First-principles data

triclinic RbCl2F7 (P-1)
functional: r2SCAN
effective mass mn* for electrons 19° away from [1−1−1]: 0.76 m₀
effective mass mn* for electrons 7° away from [01−1]: 7.2 m₀
electron effective mass at 20° from the normal to the bc plane: 19 m₀

orthorhombic CdZn3O4 (Pmn21)
functional: r2SCAN
Raman shift Δν̃ of the most intense peak: 436 cm^-1
Raman peak area percent (strongest line): 24
scattering efficiency per unit path length and solid angle of the strongest Raman peak: 240 ×10⁻⁹ per cm per sr
Raman efficiency summed over all modes: 980 ×10⁻⁹ per cm per sr
average high-frequency dielectric constant ε∞: 4.99

tetragonal Nb3Si (I-4)
functional: r2SCAN
shear modulus of elasticity: 68 GPa
E-modulus: 181 GPa

ScTiCo (P4/nmm)
functional: r2SCAN
principal EFG component Vzz at the Sc site: 0.07 ×10²¹ V/m²
(Vxx − Vyy)/Vzz at the Sc site: 0.00
magnitude of e²qQ/h at the Sc site: 0.392 MHz
highest ν_NQR(Sc): 0.084 MHz
principal EFG component Vzz at the Ti site: 1.61 ×10²¹ V/m²
(Vxx − Vyy)/Vzz at the Ti site: 0.00